YCoNiP₂ (I4̄m2) by r2SCAN meta-GGA => number of electrons in occupied 4d states per Y atom 2.4, occupied Y 4d band centre relative to EF -3.90 eV, number of electrons in occupied 3d states per Co atom 7.9, occupied Co 3d band centre relative to EF -2.60 eV, number of electrons in occupied 3d states per Ni atom 8.9, occupied Ni 3d band centre relative to EF -2.94 eV